DFT results

Compound; Symmetry; Method; Largest principal value of Z*(Ti) [e]
Sm2MnTiO6; P2_1/c, monoclinic; derived from Berry phases for the Born charges (r2SCAN+U); 5.79